DFT results

| formula | space group | case | theory | remark | result | measured |
|---|---|---|---|---|---|---|
| ilmenite-type lithium niobate | - | Li on the Nb site (Li(Nb)) | r2SCAN with HSE06 band edges | further charges may be stable | ZPL (e⁻ capture at q = 0) 3.27 eV; classical barrier for electron capture by multiphonon emission at a center of charge 0 0.02 eV | - |
| amorphous Sn0.3333O0.6667 | - | Ge replacing Sn (Ge(Sn)) | HSE06 | this method failed its lab check; a learned potential made the glass; only 2 of 6 sites gave a value | σ of ε(0/-2) − E_VBM over sites 0.13 eV | - |
| LaCoB3O7 | Cmme, #67 | - | r2SCAN+U | - | electron effective mass mn* (density of states) 4.1 m₀; electron effective density of states (Nc) at 300 K 2.1e+20 cm⁻³; energy of the next same-spin conduction band above the lowest conduction band 0.15 eV; hole effective mass 4.0 m₀; m*_DOS,h 6.7 m₀; effective density of states in the valence band at 300 K 4.3e+20 cm⁻³ | - |
| CaZnGa2 intermetallic | R-3m, #166 | - | r2SCAN+D3(BJ)+SOC | - | formation enthalpy -0.37 eV/atom | - |
| ZrIrCu | Cmcm | - | PBEsol | without LO-TO splitting | maximum zone-center phonon frequency (no LO-TO splitting) 237 cm^-1 | - |
| Na2Zn(PO4)(OH) | P21/c | at 300 K | r2SCAN | - | grain-interior phonon thermal conductivity parallel to c at 100 nm grain size 1.2 W/mK | - |
| Si3O3N2 | Cmc2_1, #36 | - | r2SCAN | - | rigidity modulus 81 GPa; Young modulus 205 GPa | - |
| C13H10ClNO | P-1, #2 | - | r2SCAN+rVV10 | - | mean atomic volume 9.8 Å³ per atom | - |
| KHgIn3 intermetallic | I4mm, #107 | - | r2SCAN | - | occupation n_3p per K atom 6.0; mean energy of the filled potassium 3p states measured from the Fermi level -14.86 eV; occupation n_5d per Hg atom 9.9; mean energy of the filled mercury 5d states measured from the Fermi level -7.60 eV; occupation n_5s per In atom 1.3; mean energy of the filled indium 5s states measured from the Fermi level -5.17 eV | - |
| NaCaSiO3(OH) | P2_1, #4 | N replacing O (N(O)), on the 2a site, fractional coordinates 0.29, 0.69, 0.29 | DD-RSH-CAM | further charges may be stable | double donor level (2+/1+) above Ev 2.80 eV; double donor level (2+/1+) below Ec 5.97 eV; donor level (1+/0) above Ev 3.90 eV; donor level (1+/0) below Ec 4.87 eV | - |
| YBiO3 | R3c | - | r2SCAN | - | phononic thermal conductivity κph parallel to the crystallographic a axis at 300 K from the BTE at the r2SCAN level 3.36 W/mK; b-axis lattice thermal conductivity at 300 K from the Boltzmann transport equation with r2SCAN 3.36 W/mK; lattice thermal conductivity along the c axis at 300 K (BTE, r2SCAN) 3.45 W/mK; phonon mean free path at which the normalized cumulative κL reaches 0.5 (BTE with r2SCAN, T = 300 K) 35.2 nm; isotopically pure average lattice thermal conductivity at 300 K (r2SCAN, BTE) 3.39 W/mK; four-phonon contribution to the total scattering rate of heat-carrying phonons at 300 K (BTE, r2SCAN) 13.0 % | - |
| moganite (silica) | C2/c, #15 | hole-type charge carriers | HSE06 with spin–orbit coupling | The holes are so heavy that they may hop rather than move in bands, which the calculation assumes | Seebeck coefficient at 600 K and a carrier concentration of 1e+18 cm⁻³ 848 μV/K; Seebeck coefficient at 600 K and a carrier concentration of 1e+19 cm⁻³ 649 μV/K; Seebeck coefficient at 600 K and a carrier concentration of 1e+20 cm⁻³ 451 μV/K; Seebeck coefficient at 600 K and a carrier concentration of 1e+21 cm⁻³ 256 μV/K | - |
| Cu6InGa intermetallic | Pmm2, #25 | - | r2SCAN | - | Drude plasma frequency 7.77 eV; vF,rms 9.81 ×10⁵ m/s; resistivity–mean free path product (ρλ) 8.40 ×10⁻¹⁶ Ω m²; lowest Drude plasma frequency 7.10 eV; ωp,max 8.49 eV; ρλ product along the best axis 7.39 ×10⁻¹⁶ Ω m² | - |
| MnWN2 (manganese tungsten nitride) | Pbcm, #57 | - | r2SCAN | - | cohesive energy with SOC 5.71 eV/atom | - |
| TiNb2C3 (titanium niobium carbide) | C2/m, #12 | - | r2SCAN with the coupling to phonons | - | Sommerfeld constant from r2SCAN with any spin-orbit coupling correction included 7.57 mJ/(mol K²) | - |
| (NH4)2Mn3(P2O7)2·2H2O | P21/c | - | r2SCAN+U+rVV10 | - | calculated min. direct gap 3.93 eV | - |
| Cd4SeS3 | R3m, #160 | - | HSE06 | - | calculated min. direct gap 1.71 eV; calculated fundamental gap including spin–orbit effects 1.61 eV | - |
| (0001)-oriented cobalt surface | P6/mmm, #191 | 3.2 Å thick film | PET-OMat-S (machine-learned potential) | - | surface energy 2.31 J/m^2 | Co (phase not stated): mean surface energy = 2.282 J/m² (high temperature, printed temperature unit doubtful) |
| Ac(111)/CdBr2(0001) [4H polytype] | - | - | r2SCAN+rVV10 with HSE06 band edges | this method failed a lab check: a barrier's change between two metals on one substrate | ΦBn 0.56 eV; ΦBp 3.33 eV | - |
| La6Bi2Te3S | C2/m, #12 | - | r2SCAN+rVV10 | - | mean energy of the filled sulfur 3p states measured from the Fermi level -4.70 eV | - |
| Ba3Pt3Zn intermetallic | Cmcm, #63 | - | r2SCAN | - | interband imaginary permittivity ε″ at 3 eV 9.6; interband imaginary permittivity ε″ at 5 eV 5.8 | - |
| TiNb2Ga2 intermetallic | P4/mbm, #127 | - | r2SCAN | - | unscreened free-carrier plasma energy ħω_p 3.74 eV; lowest unscreened intraband plasma energy over electric-field directions 3.02 eV; lowest plasmon frequency 6.35 eV; solar absorptance of an opaque sample 47 %; luminous transmittance of a 10 nm thick film 27 %; width of the hyperbolic region 0.00 eV | - |
| 2H-tungsten diselenide | - | W vacancy neighboring Re replacing W (V(W)–Re(W)) | HSE06 | - | spin magnetic moment in the -2 charge state 1 μ_B | - |
| RhPd5Zn6 intermetallic | Cmmm, #65 | - | r2SCAN | - | interband imaginary permittivity ε″ at 0.5 eV 40; interband imaginary permittivity ε″ at 0.75 eV 25; interband imaginary permittivity ε″ at 1 eV 21; interband imaginary permittivity ε″ at 1.25 eV 16; interband imaginary permittivity ε″ at 1.5 eV 16; interband imaginary permittivity ε″ at 2 eV 14 | - |
| Ga3Al4As7 (gallium aluminum arsenide) | I-4m2, #119 | - | HSE06 | - | formation enthalpy -0.56 eV/atom | - |
| Ag2SeO4 | Fddd | (111) surface, ending in Ag over O, from the bulk band edges | r2SCAN | - | surface ionisation energy 5.99 eV | - |
| Cu3MgFe2O8 (copper magnesium iron oxide) | R-3m, #166 | (11-20) face, half a layer of Cu2O4 termination above CuMgFe2O4 | r2SCAN | - | displacement of surface copper atoms away from the middle of the slab -0.58 Å | - |
| La2MgCu4Al3 intermetallic | P-4m2, #115 | - | r2SCAN | - | La 5d partial density of states at the Fermi level per eV per La atom 1.40; La 4f partial density of states at the Fermi level per eV per La atom 0.089; Cu 3d partial density of states at the Fermi level per eV per Cu atom 0.12; Al 3p partial density of states at the Fermi level per eV per Al atom 0.71 | - |
| Co8NiPd | Pmmm | 1 + 1 superlattice | MVS | - | mean density of states in a window of roughly ±0.4 eV centred on EF 0.964 states/eV per atom; spin polarization near EF -73.31 %; largest on-site spin moment 1.940 μ_B | - |
| Rh3VS4 (rhodium vanadium sulfide) | P-43m, #215 | - | r2SCAN | - | 400–700 nm absorption cross section per volume of a sphere in water in the small-particle limit 18 μm²/μm³; 700–1350 nm absorption cross section per volume of a sphere in water in the small-particle limit 6.0 μm²/μm³ | - |
| BaPd4SnP2 | P4/mmm | - | r2SCAN | - | formation enthalpy -0.70 eV/atom | - |
| Sc6RuTe2 | P-62m | -2.25% uniaxial strain along [1-100], other dimensions held | rSCAN | doubtful: the cells may differ in a second way, such as a distortion that only some of them made, so their differences needn't come from the stated change | mean density of states in a window of roughly ±0.2 eV centred on EF 0.911 states/eV per atom | - |